DFT results

With r²SCAN, we obtain for TbPdSb2 in P4/nmm a real part ε_1 of the complex permittivity for 633 nm light of -5.7 and an ε″(633 nm) of 9.6.

With r2SCAN+rVV10, we obtain for NaLiTe in Pnma a band gap pressure coefficient of 154 meV/GPa, a calculated ∂E_g/∂(ln V) of -4.12 eV, a calculated rate of change of the minimum vertical gap with the natural logarithm of volume of -4.12 eV and a bulk modulus under hydrostatic loading of 26.7 GPa.

With r²SCAN, we obtain for delta-tungsten mononitride in P-6m2 a shortest W–N bond length of 2.19 Å.

Calculations on MgZnMn2O6 in R3 with r2SCAN+U yield a band gap pressure coefficient of 16.9 meV/GPa, a calculated ∂E_g/∂(ln V) of -3.09 eV, a calculated rate of change of the minimum vertical gap with the natural logarithm of volume of -3.18 eV, a relative change in magnetic moment per unit volumetric strain, (dM/M)/(dV/V) of 0.43 and a bulk modulus under hydrostatic loading of 183 GPa.

With r²SCAN, we obtain for Pd2ZnAl8 in C2/m a formation energy per atom of -0.3 eV atom⁻¹.

With r²SCAN, we obtain for Y2PdZn7 in P-4m2 a CIELAB lightness of 84, a redness (a*) of 1, a CIELAB b* of 24 and a CIELAB chroma of 24.

Calculations on the (010) surface of Pb3SnTe4 in Pmn21 (Te termination above Sn, from the bulk band edges) with HSE06 yield a VBM depth below vacuum of 4.6 eV.

With PBEsol, we obtain for Hf2ZrCN2 in P3m1 (under uniaxial strain of +1.5% in the [11-20] direction) a density of states within about 0.2 eV of the Fermi energy of 0.270 states/eV per atom, an energy relative to the unstrained structure of 3.427 meV/atom and a uniaxial stress (tension positive) of 6.153 GPa.

With r2SCAN+rVV10, we obtain for TlMg2SbO6 in R3 a theoretical density of 6.81 g/cm3, a formation energy ΔE_cp relative to the most competing phases of 5 meV/atom and a cohesive energy (E_coh) of 4.62 eV atom⁻¹.

Calculations on Ni2RuPtAl4 in R-3m with r²SCAN yield a real part ε_1 of the complex permittivity for 633 nm light of -6.2 and an ε″(633 nm) of 11.

Calculations on KAg3Te2 in C2/m with r2SCAN+rVV10 (remark: elastically unstable) yield a C46 of 8.7 GPa.

Calculations on Ca2MnWN4 in Pmn21 (calculated at 600 K) with r²SCAN yield a cubic anharmonic force as a percentage of the harmonic force at classical thermal displacements of 21, a four-phonon scattering as a percentage of all scattering of heat-carrying phonons of 8 and a 100 × κ_C/(κ_P + κ_C) of 9.

Calculations on C12H12I2N2Zn in C2/c with r2SCAN+rVV10 yield a principal EFG component V_zz at the N site of -5.93 ×10²¹ V/m², an asymmetry parameter of the electric field gradient at N of 0.13, an abs(C_Q) for N of 2.93 MHz, a maximum nitrogen nuclear quadrupole resonance (NQR) frequency of 2.29 MHz, a principal EFG component V_zz at the Zn site of -3.10 ×10²¹ V/m² and an asymmetry parameter of the electric field gradient at Zn of 0.55.

Calculations on C6H18Cl2O6P2Pd in Cc with r2SCAN+rVV10 yield a conduction-band effective mass at 12° from [101] of 7.5 m_e, a m_e* along b of 18 m_e and a conduction-band effective mass at 25° from [10−1] of 25 m_e.

Calculations on Cs2LiAsBr6 in Fm-3m with r2SCAN+rVV10 yield a band center ε_4p − E_VBM of occupied Br states of -1.48 eV.

Calculations on C10H10FeN4O10 in P-1 (pressurized to 4.5 GPa) with rev-vdW-DF2+SOC yield a maximum on-site orbital magnetic moment (absolute value) of 0.156 μB.